First-principles data

r2SCAN+rVV10 gives InSb(110) (F4̄3m) deposited on Cu₂SnS₃(010) (Cc) a work of separation of 0.71 J/m², a shortest distance across of 2.51 Å and an interface dipole of -0.91 eV.
r2SCAN+rVV10 predicts that Zr(101̄1) (P6₃/mmc) deposited on TlBiTe₂(011̄2) (R3̄m) (remark: this method failed a lab check: work of separation) has a work of separation of 2.19 J/m².
r2SCAN+rVV10 gives Ti₂AlN(0001) (P6₃/mmc) deposited on Bi₂Se₃O₁₀(100) (C2/c) (remark: this method failed a lab check: work of separation) a work of separation of 7.14 J/m².
r2SCAN+rVV10 gives In(101) (I4/mmm) deposited on Bi₂Se₃(0001) (R3̄m) (remark: this method failed a lab check: work of separation) a work of separation of 0.46 J/m².
r2SCAN+rVV10 gives TbMg(100) (Pm3̄m) deposited on KZnF₃(100) (Pm3̄m) (remark: this method failed a lab check: work of separation) a work of separation of 5.19 J/m².
r2SCAN+rVV10 gives KAuO₂(010) (Pmmm) deposited on Zn₂SnO₄(001) (Imma) [spinel (100)] a work of separation of 1.06 J/m², a shortest distance across of 2.25 Å and an interface dipole of -3.86 eV.
r2SCAN+rVV10 gives NbAs₂(001) (C2/m) deposited on Ta₂O₅(100) (C2/c) (remark: this method failed a lab check: work of separation) a work of separation of 1.58 J/m².
r2SCAN+rVV10 gives Bi₂Se₃(0001) (R3̄m) deposited on DyCl₃(001) (Cmcm) a work of separation of 0.18 J/m², a shortest distance across of 3.45 Å and an interface dipole of 0.02 eV.
r2SCAN+rVV10 gives AlInP₂(100) (P4̄m2) [zincblende (110)] deposited on MoO₃(100) (Pnma) a work of separation of 0.766 J/m², a shortest distance across of 1.80 Å and an interface dipole of -0.998 eV.
r2SCAN+rVV10 gives Cu₂GeTe₃(101) (Imm2) deposited on InSe(0001) (P6̄m2) (remark: this method failed a lab check: work of separation) a work of separation of 0.254 J/m².
r2SCAN+rVV10 gives Cu(001) bonded to Mo₂C(111) a work of separation of 3.38 J/m², a work of adhesion (at most twice the metal's surface energy) of 3.38 J/m², a contact angle of 48 degrees and a spacing of 1.14 Å. When Cu on Mo2C is measured, the work of adhesion is 2.5 J/m² (1373 K, liquid metal, nonreactive, contact angle).
r2SCAN+rVV10 predicts that R3m BaTiO3(11-20) on R-3m BaGeF6(01-12) has a work of separation of 1.05 J/m², a shortest distance across of 2.23 Å and an interface dipole of 0.06 eV.
r2SCAN+rVV10 gives Fm-3m LiI(100) on Fm-3m PbS(100) a work of separation of 0.484 J/m², a shortest distance across of 2.58 Å and an interface dipole of 0.865 eV.
r2SCAN+rVV10 predicts that Rb₃AuO(100) (Pm3̄m) deposited on MgS(100) (Fm3̄m) has a work of separation of 0.66 J/m², a shortest distance across of 1.89 Å and an interface dipole of -2.40 eV.
r2SCAN+rVV10 gives Cu(001) bonded to Ti-terminated Ti₂AlC(0001) (remark: this method failed its lab check) a work of separation of 4.32 J/m², a work of adhesion (at most twice the metal's surface energy) of 4.04 J/m² and a contact angle of 0 degrees.
r2SCAN+rVV10 gives Pnma Ir2Si(001) on R-3m KHoS2(0001) (remark: this method failed a lab check: work of separation) a work of separation of 0.485 J/m².